At the vdW-DF3-opt2 level, marcasite-type FeSe2 [Pnnm] shows a spin moment of Fe of 0.00 μB.